First-principles data

| Crystal | Symmetry | Method | Result |
|---|---|---|---|
| YCu5 | F-43m | r²SCAN | ε_2^inter(3 eV) 9.5; ε_2^inter(5 eV) 8.2 |
| SnSbTeSe2 | P21/m | r2SCAN+rVV10 | ε_2^inter(0.5 eV) 20; ε_2^inter(0.75 eV) 11; ε_2^inter(1 eV) 9.7; ε_2^inter(1.25 eV) 7.3; ε_2^inter(1.5 eV) 5.0; ε_2^inter(2 eV) 13 |
| LaMg2Sb2 | P-3m1 | r2SCAN+rVV10 | ε_2^inter(0.5 eV) 1.8; ε_2^inter(0.75 eV) 3.8; ε_2^inter(1 eV) 11; ε_2^inter(1.25 eV) 3.6; ε_2^inter(1.5 eV) 3.4; ε_2^inter(2 eV) 4.9 |
| Fe2NbIn | P4/mmm | r²SCAN | ε_2^inter(3 eV) 17; ε_2^inter(5 eV) 9.5 |
| YTiIr | P4/nmm | r²SCAN | ε_2^inter(0.5 eV) 49; ε_2^inter(0.75 eV) 17; ε_2^inter(1 eV) 14; ε_2^inter(1.25 eV) 16; ε_2^inter(1.5 eV) 23; ε_2^inter(2 eV) 14 |
| PtCuAl | Fdd2 | r²SCAN | ε_2^inter(0.5 eV) 19; ε_2^inter(0.75 eV) 27; ε_2^inter(1 eV) 32; ε_2^inter(1.25 eV) 34; ε_2^inter(1.5 eV) 31; ε_2^inter(2 eV) 19 |
| InSn2Te3 | Immm | r2SCAN+rVV10 | ε_2^inter(0.5 eV) 34; ε_2^inter(0.75 eV) 52; ε_2^inter(1 eV) 15; ε_2^inter(1.25 eV) 20; ε_2^inter(1.5 eV) 39; ε_2^inter(2 eV) 43 |
| Au6Zn2Ga | C2/m | r²SCAN | ε_2^inter(3 eV) 6.6; ε_2^inter(5 eV) 4.5 |
| Sc2AuZn | P4/mmm | r²SCAN | ε_2^inter(3 eV) 9.2; ε_2^inter(5 eV) 7.2 |
| Sc2Mg2Ag2AuZn | P-4m2 | r²SCAN | ε_2^inter(3 eV) 9.1; ε_2^inter(5 eV) 8.5 |
| Sr3Ir4Al4 | I-43m | r²SCAN | ε_2^inter(3 eV) 4.0; ε_2^inter(5 eV) 6.6 |
| SrCuGe | P-6m2 | r²SCAN | ε_2^inter(3 eV) 3.5; ε_2^inter(5 eV) 5.6 |